At the MACE-MPA-0 (machine-learned potential) level, tetragonal Zr₄AgGa in #97 shows a unit cell volume of 254.9 Å³ and a number of formula units Z of 2.
At the PBEsol level, rhombohedral In₄PSb₃ in #160 shows a unit cell volume (hexagonal axes) of 773.4 Å³ and a number of formula units Z of 3.